r2SCAN with HSE06 band edges run on Zn₄SeS₃ (#160), selenium on the sulfur site (SeS), Wyckoff position 3a at (0, 0, 0.06), chemical potentials most favourable to the defect finished: E_f(q = 0, EF = E_VBM) = 0.02 eV
r²SCAN run on Y-Au-Al compound YAuAl (#62), (001) surface plane, Y termination above Au finished: isotropic surface stress f (tensile positive) = 2.2 N/m
r²SCAN run on Y-Rh-Al compound YRhAl (#62) finished: real permittivity ε′ at 633 nm = 0.17, imaginary relative permittivity (2nk) at 633 nm = 14
r²SCAN run on Ca-Sc-Sn compound Ca₃Sc₂Sn₃ (#193), (0001) surface plane finished: surface energy per unit area = 0.78 J m-2
GGA-PBEsol run on Co6PdPt (Fm-3m), (111) surface finished: surface energy per unit area = 2.18 J m-2
HSE12s run on W-Pd compound WPd₄ (#166) finished: density of states within about 0.2 eV of the Fermi energy = 0.823 states/eV per atom
r2SCAN+rVV10 run on HfRu(100) (Pm3̄m)/SnO₂(100) (P4₂/mnm) interface, coincidence cell 3 (remark: this method failed a lab check: work of separation) finished: work of separation = 4.90 J m-2
r²SCAN run on strontium iridium oxide (Sr₅Ir₃O₁₂) (#189) finished: transport spin polarisation = -30 %
r2SCAN+D3(BJ) run on platinum ditelluride (PtTe₂) (#205) finished: theoretical density = 10.34 g/cc, average nearest-neighbour interatomic distance = 2.723 angstrom, a = 6.614 angstrom, minimum pair distance r_min around Pt sites = 2.723 angstrom [experimental value: PtTe2 (CdI2 type, P-3m1): density 9.8 g/cm³ (single crystal, slightly Pt-deficient, trace S, hydrostatic weighing)]
r²SCAN run on lanthanum neptunium oxide (La₂NpO₆) (#70), non-spin-polarized finished: theoretical density = 7.83 g/cc, atomization energy per atom = 6.69 eV per atom
r²SCAN run on ScGaSi (C2/m) finished: real permittivity ε′ at 633 nm = -0.86, imaginary relative permittivity (2nk) at 633 nm = 24
r²SCAN run on strontium silver vanadium oxide (SrAg₂V₄O₁₂) (#125) finished: bulk/shear modulus ratio = 2.68, longitudinal wave velocity = 4.61 km s⁻¹, shear sound velocity = 2.30 km s⁻¹, mean sound velocity vm = 2.58 km s⁻¹, θD = 315 K, κL,min = 0.86 W m⁻¹ K⁻¹
r2SCAN+rVV10 with HSE06 band edges run on AgBiP₂Se₆ (#148), interstitial hydrogen atom (Hᵢ) finished: transition level ε(+1/-1) measured from the VBM = 0.89 eV, transition level ε(+1/-1) measured down from the CBM = 1.15 eV
r²SCAN run on plutonium iridium silicide (PuIr₂Si₂) (#129) (remark: metallic, and in good metals electrons carry most of the heat) finished: bulk/shear modulus ratio = 2.66, longitudinal wave velocity = 4.57 km s⁻¹, shear sound velocity = 2.29 km s⁻¹, mean sound velocity vm = 2.56 km s⁻¹, θD = 298 K, κL,min = 0.77 W m⁻¹ K⁻¹
GGA-PBEsol run on Rb2PbHfSe4 (P2/m) finished: formation enthalpy = -1.11 eV per atom
r2SCAN+rVV10 shifted to the HSE06 gap run on Rb8As2Te (Immm) finished: long-wavelength limit of the optical refractive index n∞ = 2.38, clamped-ion dielectric permittivity ε(∞) = 5.66, n at 589 nm = 2.72, Δn (long-wavelength limit) = 0.039, optical birefringence at 589 nm = 0.150, photon energy hν at the 1 per micron onset of direct absorption = 1.16 eV
r²SCAN run on CaMg(TeO₃)₂ (#15) finished: n(Te 5s) per atom summed over filled states = 1.3, barycentre of the filled part of the Te 5s band referenced to the valence band edge Ev = -7.86 eV, n(Te 5p) per atom summed over filled states = 1.9, barycentre of the filled part of the Te 5p band referenced to the valence band edge Ev = -4.06 eV, n(O 2p) per atom summed over filled states = 5.1, barycentre of the filled part of the O 2p band referenced to the valence band edge Ev = -2.43 eV
r²SCAN run on Ag-Au compound AgAu₂ (#71) finished: formation enthalpy = -0.06 eV per atom
GGA-PBEsol run on InGa5P3As3 (Pmm2) finished: calculated minimum direct band gap = 0.773 eV
HSE06 + SOC run on barium aluminum selenide (BaAl₂Se₄) (#66), CB electrons finished: thermopower at 900 K for a doping level of 1e+18 cm⁻³ = -602 μV K⁻¹, thermopower at 900 K for a doping level of 1e+19 cm⁻³ = -406 μV K⁻¹, thermopower at 900 K for a doping level of 1e+20 cm⁻³ = -227 μV K⁻¹, thermopower at 900 K for a doping level of 1e+21 cm⁻³ = -94 μV K⁻¹
r2SCAN + SOC run on yttrium hafnium oxide (Y₂HfO₅) (#63), CB electrons finished: maximum S²σ/τ at room temperature = 3.0 ×10¹⁰ W/(m K² s), maximum S²σ/τ at 600 K = 8.3 ×10¹⁰ W/(m K² s), maximum S²σ/τ at 900 K = 15 ×10¹⁰ W/(m K² s)
r2SCAN+rVV10 run on TiGeSe₃ (#2) finished: m*_DOS,h = 2.4 m0, Nv at room temperature = 9.1e+19 per cm³, energy separation to the next valence band of the same spin = 0.04 eV
r2SCAN+rVV10 run on calcium hafnium nitride (CaHf₂N₃) (#71) finished: formation enthalpy = -1.92 eV per atom
r²SCAN run on W-Mo-Ru compound WMo₂Ru₅ (#42) finished: average QTAIM atomic volume of W = 13.8 Å3, average QTAIM atomic volume of Mo = 13.1 Å3, average QTAIM atomic volume of Ru = 14.9 Å3